1. NaInAsH in P6_3mc: MACE-MPA-0 (machine-learned potential) softest optical mode frequency at q = 0 (negative if unstable) 36.65 cm^-1
2. Y2SnS4 in C2/m, Mössbauer hyperfine parameters of 119Sn: r2SCAN+rVV10 tin isomer shift referenced to SnO2 or CaSnO3 4.07 mm/s, ΔEQ(Sn) 0.39 mm/s, Vzz at the Sn nucleus -4.74 ×10²¹ V/m², ηQ(Sn) 0.04
3. Co2Ni in I41/amd, (001) surface, 20.7 Å film: HSE06 (remark: doubtful: the run may have ended in a false, metastable or unconverged electronic or spin state) density of electronic states g(E) within roughly 0.2 eV on either side of the Fermi level 0.279 states/eV per atom, spin polarisation of the electronic states near the Fermi level -14.85 %, maximum local spin moment 2.182 μ_B
4. Ba2SrO3 in Immm: rigid-ion Morse (force field) bulk elastic modulus 62 GPa